DFT results

r2SCAN+U run on Ru0.5Cr0.5O2 (P42/mnm, no. 136), random substitutional alloy finished: alloy formation energy relative to the end members = -6.2 meV atom⁻¹, alloy interaction parameter = -0.074 eV per shared site, net spin magnetization = 0.27 μ_B/atom, density = 5.93 g/cm^3, volume expansion relative to Vegard's rule = 1.6 %
r2SCAN meta-GGA run on InLuO3 (Ia-3), random alloy finished: alloy formation energy relative to the end members = 24.9 meV atom⁻¹, alloy interaction parameter = 0.249 eV per shared site, density = 8.29 g/cm^3, volume expansion relative to Vegard's rule = 0.3 %
r2SCAN meta-GGA run on Ba2YRu0.5Ir0.5O6 (Fm-3m, no. 225), random substitutional alloy finished: alloy formation energy relative to the end members = 0.9 meV atom⁻¹, alloy interaction parameter = 0.036 eV per shared site, net spin magnetization = 0.00 μ_B/atom, density = 6.90 g/cm^3, volume expansion relative to Vegard's rule = 0.0 %
r2SCAN+rVV10 run on Hf0.238Pt0.762Se2 (P-3m1, no. 164), random substitutional alloy finished: alloy formation energy relative to the end members = 39.3 meV atom⁻¹, alloy interaction parameter = 0.650 eV per shared site, density = 8.44 g/cm^3, volume expansion relative to Vegard's rule = 3.5 %
r2SCAN meta-GGA run on Cu3V0.5As1.5O8 (P-1, no. 2), random substitutional alloy finished: alloy formation energy relative to the end members = 0.7 meV atom⁻¹, alloy interaction parameter = 0.025 eV per shared site, net spin magnetization = 0.00 μ_B/atom, density = 4.91 g/cm^3, volume expansion relative to Vegard's rule = -0.1 %
r2SCAN meta-GGA run on ZnGa0.5Al1.5O4 (Fd-3m, no. 227), random substitutional alloy finished: alloy formation energy relative to the end members = 4.5 meV atom⁻¹, alloy interaction parameter = 0.084 eV per shared site, density = 5.04 g/cm^3, volume expansion relative to Vegard's rule = 0.0 %